Computed values

crystal	space group	theory	B0 [GPa]
Sc2Nb3C4	C2/m	r2SCAN	200